Computed values

[r2SCAN+U+rVV10] CeFeCl₆ (C2/m): Néel point = 5.7 K, mean-field ordering temperature = 13 K, paramagnetic Curie temperature θp = 4.6 K
[r2SCAN+rVV10] InGa₃PSb₃ (P3m1), -3% uniaxial strain parallel to [11̄00]: V/N = 27 Å^3/atom
[r²SCAN] CaMg₃Pd₄ (P4/mmm): interband ε2 at 3 eV = 5.7, interband ε2 at 5 eV = 3.8
[r²SCAN] chalcostibite CuSbS2 (Pnma), -0.5% biaxial strain in the (001) plane: distance from Cu to its farthest first-shell neighbor = 2.303 Å, ε⊥ (normal to the (001) plane) = 0.440 %
[r2SCAN+rVV10] MoTe2 (P21/m), at 300 K: median group velocity of heat-carrying phonons along the direction of lowest thermal conductivity = 1.3 km s⁻¹, median phonon scattering time for heat-carrying modes in the direction of poorest heat conduction = 67 ps
[LDA] CsVSe₂(001) slab (C2/c), thickness t = 10.6 Å (remark: doubtful: it includes the strain energy of another functional's geometry): surface energy σ = 0.6 J/m^2
[r²SCAN] GeSi₇C₂ (R3m), ε_biax = -2% in the (0001) plane: density of states N(E) averaged over approximately EF ± 0.2 eV = 0.096 states/eV per atom, E(ε) − E(0) = 9.099 meV/atom, mean in-plane stress (negative in compression) = -4.154 GPa
[r²SCAN] CaTaWC (P6₃mc): V/N = 17 Å^3/atom
[r2SCAN+rVV10] amorphous Ge32As13Se55 (remark: a learned potential made the glass): density = 4.47 g/cm3
[r²SCAN] cesium fluorochromate (CsCrO₃F) (Cc): n(Cs 5p) per atom summed over filled states = 6.0, occupied Cs 5p band center relative to the valence band maximum = -5.36 eV, n(Cr 3d) per atom summed over filled states = 3.9, occupied Cr 3d band center relative to the valence band maximum = -3.47 eV, n(O 2p) per atom summed over filled states = 4.6, occupied O 2p band center relative to the valence band maximum = -1.77 eV
[PBEsol] Ni₁₂AlAs₃ (P4/mmm) (remark: without LO-TO splitting): maximum zone-center phonon frequency (no LO-TO splitting) = 340 cm⁻¹
[r²SCAN] Y₂MgZrO₆ (P2₁/c): effective mass of holes at 3° to the ab-plane normal = 1.2 m0, hole effective mass along the b axis = 6.1 m0, hole mass 3° off the a-axis = 10 m0
[r²SCAN] CaV4O11 (Cmcm): rigidity modulus = 20 GPa, Young's modulus E = 50 GPa
[r²SCAN] TlCu₅V₃O₁₃ (P1̄): heat of formation = -1.6 eV/atom
[r2SCAN+rVV10 shifted to the HSE06 gap] Rb₂CoVS₄ (Fddd): calculated absorption onset relative to the band gap = 0.02 eV, photon energy hν at the 10 per micron onset of direct absorption = 1.92 eV, coefficient of direct absorption for 589 nm light = 12 per μm, maximum theoretical PV efficiency for a 0.5-micrometer-thick absorber (direct absorption only) = 27.1 %
[r²SCAN] HfZrCu₆ (R3̄): interband ε2 at 3 eV = 16, interband ε2 at 5 eV = 10
[r2SCAN+rVV10] Ca₃Ce₂ThP₆ (C2/m): electron density-of-states effective mass = 17 m0, CB effective density of states at 300 K = 1.8e+21 cm^-3, energy separation to the next conduction band = 0.00 eV, hole eff. mass = 1.2 m0, valence band DOS mass = 1.8 m0, valence-band effective DOS at 300 K = 6.3e+19 cm^-3
[r²SCAN] Fe₅AlSi₄ (P2₁2₁2₁): density = 6.18 g/cm3, E_hull (compound itself excluded from the hull) = 39 meV/atom, cohesive energy per atom = 4.82 eV/atom, total density of states (TDOS) at EF = 0.49 per eV per atom
[r²SCAN] Ba2Al2Te5 (Pc): density = 4.79 g/cm3, E_hull (compound itself excluded from the hull) = 41 meV/atom, cohesive energy per atom = 3.79 eV/atom
[r²SCAN] MgAgGa4 (P2/m): mean Bader charge on magnesium atoms = 1.53 e, mean Bader charge on silver atoms = -0.22 e, mean Bader charge on gallium atoms = -0.33 e
[r2SCAN+U] α-CoV2O6 (C2/m), at 300 K: phonon thermal conductivity = 4.7 W/m-K, lattice thermal conductivity κl in the absence of isotopic disorder = 4.7 W/m-K, lattice thermal conductivity at a grain size of 100 nm = 3.9 W/m-K, lattice thermal diffusivity = 1.7 mm²/s, heat capacity at constant volume (Cv) = 2.70 MJ/(m³ K), heat-capacity-weighted relative anharmonic linewidth (% of phonon frequency) = 3.5
[r²SCAN] Hf₅Zr₃N₂ (Ibam): electron count per formula unit in the interstitial region = 0.04
[r2SCAN+rVV10] C16H26Co2O4P2 (P-1): incompressibility = 10 GPa
[r2SCAN+rVV10] C4H6CdO6 (P-1): heat of formation = -0.9 eV/atom
[PBEsol+DMFT] FeCo5Mg2 (I4/mmm): largest persistent d-electron local moment in the paramagnet = 2.192 Bohr magnetons, largest instantaneous d-electron local moment = 2.528 Bohr magnetons
[r²SCAN] tetragonal NbRu(110) slab, NbRu termination above NbRu: surface energy σ = 1.9 J/m^2
[SG4] Cs₃Na₃Sb₂ (P3m1) (remark: doubtful: the gap is so narrow that the bands may be inverted): hole effective mass (harmonic mean over directions) = 2.465 m0
[r2SCAN+rVV10] Pb₂Cu₃O₂(NO₃)₂(SeO₃)₂ (Cmc2₁): ratio of bulk modulus to shear modulus = 2.79, speed of sound (longitudinal) = 3.73 km s⁻¹, transverse sound velocity = 1.83 km s⁻¹, mean sound velocity vm = 2.06 km s⁻¹, Debye temperature θD = 251 K, minimum lattice thermal conductivity = 0.69 W/m-K
[HISS] ZnTe (F-43m), +1.2% shear strain between [110] and [001]: calculated lowest direct bandgap = 2.611 eV, hole effective mass (harmonic mean over directions) = 0.242 m0, E(ε) − E(0) = 0.425 meV/atom, σ_shear = 0.427 GPa [lab value: unstrained ZnTe (F-43m): band gap = 2.2 eV (approximate), hole mass = 0.68 m_e]
[r²SCAN] LaRh (P6₃/mmc): L* value = 74, CIE a* = -1, CIELAB b* = -3, CIE 1976 a,b chroma = 4
[r²SCAN] MAX-phase Cr₂GaN: density = 6.70 g/cm3, E_hull (compound itself excluded from the hull) = 33 meV/atom, cohesive energy per atom = 4.11 eV/atom, total density of states (TDOS) at EF = 0.48 per eV per atom [lab value: density = 6.82 g/cm³ (theoretical density from lattice parameters)]
[TPSSh] MgTiRhTl (F4̄3m): calculated electronic band gap = 0.8 eV